| Formula | Symmetry | System | Method | Mean lattice thermal conductivity at 300 K [W/(m K)] | Mean lattice thermal conductivity at 300 K with a single isotope of each element [W/(m K)] |
|---|---|---|---|---|---|
| orthorhombic GaAl$_{2}$N$_{3}$ | Imm2 | at 12 GPa | PET-MAD-S 1.6 (machine-learned potential) | 142.6 | 151.6 |